{"compound": "Fe2K9S7", "space_group": "P213", "method": "r²SCAN+rVV10", "energy above the convex hull [meV atom⁻¹]": 0.0, "E_coh per atom [eV/atom]": 3.43, "mass density [g/cc]": 2.31}
{"compound": "K2SnBi", "space_group": "Pbcm", "system": "(010) surface, ending in K over Bi", "method": "r²SCAN+rVV10", "surface formation energy [J/m^2]": 0.4}
{"compound": "LiNaO4SiSr", "space_group": "I-4", "system": "under biaxial strain of -2% in the (001) plane", "method": "G0W0+BSE", "lowest direct exciton binding energy [eV]": 0.762, "index of refraction at 589 nm (excitons included)": 1.746}
{"compound": "montroydite (HgO)", "space_group": "Pnma", "system": "holes", "method": "r²SCAN with spin–orbit coupling", "thermopower S with 1e+18 carriers/cm³ at 900 K [uV/K]": 805, "thermopower S with 1e+19 carriers/cm³ at 900 K [uV/K]": 612, "thermopower S with 1e+20 carriers/cm³ at 900 K [uV/K]": 415, "thermopower S with 1e+21 carriers/cm³ at 900 K [uV/K]": 222}
{"compound": "AsBa3Bi", "space_group": "Cmmm", "method": "r²SCAN+rVV10", "CIELAB lightness L*": 65, "a* value": -1, "b* (CIELAB color)": -5, "CIELAB chroma C*": 5}
{"compound": "AuZn2Zr3", "space_group": "P4mm", "method": "DFT-HSE06", "calculated band gap [eV]": 0.0}
{"compound": "SrB2S4", "space_group": "P21/c", "system": "S vacancy, site 4e at 0.37 0.6 0.83, in the growth that favours it most", "method": "r²SCAN with HSE06 band edges", "remark": "further charges may be stable", "formation energy for EF in the middle of the band gap [eV]": 2.38}
{"compound": "BCoFe", "space_group": "Fmmm", "system": "(111)-oriented surface", "method": "DFT-PBEsol", "surface formation energy [J/m^2]": 3.1}
{"compound": "Ni2PtRu", "space_group": "P4/mmm", "method": "DFT-r2SCAN", "volume per atom [Å^3/atom]": 12}
{"compound": "Co4Fe3Ni", "space_group": "P-4m2", "system": "at p = 12 GPa", "method": "DFT-HSE06", "magnetization M [Bohr magnetons per atom]": 2.0}
{"compound": "BiLiRb2", "space_group": "Cmcm", "method": "DFT-HSE06", "lattice parameter a [angstrom]": 11.26, "cell length b [angstrom]": 8.926, "unit-cell parameter c [angstrom]": 6.628, "mass density [g/cc]": 3.857, "mean NN distance [angstrom]": 3.272, "mean nearest-neighbour (NN) distance of rubidium for a coordination number of 15 [angstrom]": 4.183}
{"compound": "NaSn", "space_group": "I41/acd", "method": "DFT-r2SCAN", "shear modulus [GPa]": 12.0, "Young's modulus E [GPa]": 29.7, "Poisson ratio": 0.24, "mass density [g/cc]": 3.96, "K [GPa]": 19.3, "A^U": 0.12}